Computed values

| compound | symmetry | functional | result |
|---|---|---|---|
| PrAuAl3 | I4mm | PET-OMat-S (machine-learned potential) | conventional cell volume 206.7 Å³; number of formula units Z 2 |
| Lu6AsS4 | Cmcm | GGA-PBEsol | cell volume V (44 atoms) 875.2 Å³ |
| tetragonal OsNbO4 | I41/a, tetragonal | r²SCAN | cell volume V (96 atoms) 1073 Å³ |
| orthorhombic ScGe2 | Fddd, orthorhombic | HSE06 | unit cell volume 470.9 Å³; number of atoms in the cell 24 |
| CaZnGe | P63/mmc | r²SCAN | unit cell volume (Z = 2) 129.7 Å³ |
| trigonal Sc2InAl3N6 | P31m, trigonal | PET-OMat-S (machine-learned potential) | unit cell volume (Z = 1) 153.8 Å³ |
| BaCaTi2O6 | Amm2 | PET-OMat-S+D3(BJ) (machine-learned potential) | volume of the unit cell 247.3 Å³; number of formula units Z 2; volume per atom 12.36 Å³ |
| rhombohedral ScAl5N6 | R3, rhombohedral | GGA-PBE | volume of the unit cell (hexagonal axes, 36 atoms) 403.3 Å³ |